Calculated properties

Formula  Symmetry  System  Functional  Remark  Result
MgGeN₂ (magnesium germanium nitride)  Cm  germanium self-interstitial  r2SCAN with HSE06 band edges  further charges may be stable  number of unpaired electrons (q = +4) 0.00; number of unpaired electrons (q = +2) 0.00; number of unpaired electrons (q = +1) 1; number of unpaired electrons (q = 0) 0.00
double perovskite La₂MgO₆Pt  -  nitrogen incorporated on the oxygen sublattice, site 4e at 0.26 0.71 0.04, in the growth that favours it most  r2SCAN with HSE06 band edges  -  defect formation energy at mid-gap 3.62 eV
MoO₆V₃  Pna2₁  -  r2SCAN+U  -  calculated direct gap E_g^dir 0.84 eV
CaHPd₂Sb  Cmcm  -  r²SCAN  -  Ca 3d partial density of states at the Fermi level per eV per Ca atom 0.21; Pd 4d partial density of states at the Fermi level per eV per Pd atom 0.24; Sb 5s partial density of states at the Fermi level per eV per Sb atom 0.032; Sb 5p partial density of states at the Fermi level per eV per Sb atom 0.55; H 1s partial density of states at the Fermi level per eV per H atom 0.036
Ba2Mg2Sb3  C2/m  -  r2SCAN + spin-orbit coupling  The undoped crystal's own electrons and holes change the coefficient by 10 μV/K or more up to 10¹⁸ per cm³ at 600 K and up to 10¹⁹ at 900 K, and the second set's often at heavier doping and lower temperature too. Those values hang on the gap, and on giving electrons and holes the same relaxation time. r2SCAN usually makes a gap too narrow. HSE06 gives these bands a gap of 0.68 eV  undoped Seebeck coefficient along the best-conducting direction at room temperature 93 μV/K; undoped Seebeck coefficient along the best-conducting direction at 600 K 74 μV/K; undoped Seebeck coefficient along the best-conducting direction at 900 K 78 μV/K; thermoelectric power of the undoped crystal along its second-best conducting axis at room temperature -232 μV/K; thermoelectric power of the undoped crystal along its second-best conducting axis at 600 K -68 μV/K
B₅MgNi₁₂  Immm  -  r²SCAN  -  ΔH_f -0.20 eV/atom
elpasolite-type F₆GaH₈N₂Na  -  -  HSE  -  calculated band gap 8.44 eV
SSe₂Y₂  Immm  at 600 K  r2SCAN+rVV10  -  frequency ω at which the normalized cumulative κ_L reaches 50% 56 cm^-1; frequency ω at which the normalized cumulative κ_L reaches 90% 132 cm^-1
AsCuLaP  Imm2  -  r²SCAN  -  ε_2 at 0.5 eV excluding the intraband (Drude) term 20; ε_2 at 0.75 eV excluding the intraband (Drude) term 11; ε_2 at 1 eV excluding the intraband (Drude) term 8.5; ε_2 at 1.25 eV excluding the intraband (Drude) term 8.3; ε_2 at 1.5 eV excluding the intraband (Drude) term 9.2; ε_2 at 2 eV excluding the intraband (Drude) term 13
GaPt₂SbTi₂  I4̄2d  at 600 K  r²SCAN  -  κ_L,a 7.6 W/m·K; lattice thermal conductivity along the b axis 7.6 W/m·K; κ_lat (c axis) 7.2 W/m·K
Mn2Fe2Pd3  Imm2  +2.25% shear strain between [100] and [010]  HSE  -  calculated band gap 0.00 eV
Co₃Ga₂Ge  Cmmm  -  r²SCAN  -  average volume of cobalt atoms by Bader partitioning 11.6 Å^3; average volume of gallium atoms by Bader partitioning 11.4 Å^3; average volume of germanium atoms by Bader partitioning 12.7 Å^3
F₂KO₂  C2/m  -  HSE  -  largest absolute integrated magnetization in any O atomic sphere 0.31 μ_B
2H-molybdenum disulfide  -  phosphorus incorporated on the sulfur sublattice neighboring titanium incorporated on the molybdenum sublattice  r²SCAN  at or just beyond a band edge in HSE06  E(0/1−) - E_VBM -0.14 eV
Lu3Co11B4  P6/mmm  -  r²SCAN  -  ΔH_f -0.31 eV/atom
C18H12Lu2O14  P-1  -  r2SCAN+rVV10  -  11 component of the elastic stiffness tensor in Voigt notation 56.8 GPa; 12 component of the elastic stiffness tensor in Voigt notation 28.8 GPa; 13 component of the elastic stiffness tensor in Voigt notation 31.2 GPa; 22 component of the elastic stiffness tensor in Voigt notation 57.9 GPa; 23 component of the elastic stiffness tensor in Voigt notation 26.6 GPa; 33 component of the elastic stiffness tensor in Voigt notation 104 GPa
WSi2 on ZnTe(001)  -  -  r²SCAN  -  interfacial energy 2.44 J/m2
AuMgPd₂  P4/mmm  -  r²SCAN  -  bulk elastic modulus 140 GPa
Ac₃O₁₀Re₂  C2/m  -  HSE  -  calculated direct gap E_g^dir 1.40 eV
BrDyMoO₄  P1̄  -  r²SCAN  -  conduction-band effective mass 1.80 mₑ
N₃₆PdTi₃₅  P4/mmm  -  r²SCAN  -  density 5.53 g cm⁻³; E_coh per atom 6.59 eV/atom; DOS at E_F 0.387 per eV per atom
Ga₃RhY₃  C2/m  -  r²SCAN  -  ħω_p (intraband, unscreened) 2.33 eV; minimum Drude plasma frequency over polarization directions 1.52 eV; ħω of the lowest plasmon 13.80 eV; localized surface plasmon resonance quality factor −ε_1/ε_2 at 633 nm 0.04; total solar absorptance of an opaque surface 47 %; luminous transmittance T_lum for a 10 nm thin film 32 %
Y3AgGa3Ge2  P-62m  -  r²SCAN  -  ratio of absorption cross-section to particle volume for a small sphere suspended in water at wavelengths of 400 to 700 nm 12 μm²/μm³; ratio of absorption cross-section to particle volume for a small sphere suspended in water at wavelengths of 700 to 1350 nm 4.7 μm²/μm³
Ba2Au2BiSb  P-6m2  -  r2SCAN+rVV10  -  Ba 5p orbital occupancy per atom 6.0; occupied Ba 5p band center relative to the Fermi level -14.19 eV; Au 5d orbital occupancy per atom 9.8; occupied Au 5d band center relative to the Fermi level -4.91 eV; Bi 6s orbital occupancy per atom 1.8; occupied Bi 6s band center relative to the Fermi level -11.32 eV